| compound | symmetry | case | theory | result |
|---|---|---|---|---|
| rubidium tetrafluoroborate (RbBF4) | Pnma, #62 | (100) surface plane, Rb termination above F, from the bulk band edges | r²SCAN | surface electron affinity -0.5 eV |
| zinc gallium telluride (ZnGa2Te4) | P-42m, #111 | - | HSE06 with spin–orbit coupling | undoped Seebeck coefficient (a, 600 K) -361 μV/K; undoped Seebeck coefficient (a, 900 K) -259 μV/K; undoped Seebeck coefficient (c, 600 K) -500 μV/K; undoped Seebeck coefficient (c, 900 K) -341 μV/K |